MAX-phase Mo2GaC | r²SCAN | elastic constant (C11) 312 GPa | elastic constant (C12) 104 GPa | elastic constant (C13) 177 GPa | elastic constant (C33) 312 GPa | elastic constant (C44) 137 GPa
cementite (Fe3C) (space group Pnma), (201) surface | r²SCAN | work function 4.37 eV
Pt2PdIn (space group P21/m) | r²SCAN | mean Bader basin volume (Pt) 17.7 Å³ | mean Bader basin volume (Pd) 15.7 Å³ | mean Bader basin volume (In) 13.8 Å³
In2Ti2O7 (space group C2/m), Co on In's site, in the growth that favours it most | r2SCAN with HSE06 band edges (remark: further charges may be stable) | formation energy with Fermi level in mid gap 1.26 eV